{"formula": "PbGeTe4", "sg": "I422", "xc": "r²SCAN", "cell volume V (12 atoms) [Å³]": 376.0}
{"formula": "CaMgScIn", "sg": "F-43m", "xc": "HSE06", "cell volume (Z = 4) [Å³]": 406.6}
{"formula": "Zn2Cd2SeTe3", "sg": "Amm2", "xc": "HSE06", "cell volume V [Å³]": 487.9, "number of atoms in the cell": 16, "volume per atom [Å³]": 30.49}
{"formula": "SrFI", "sg": "P4/nmm", "xc": "vdW-DF-C09", "cell volume V [Å³]": 149.1, "number of formula units Z": 2}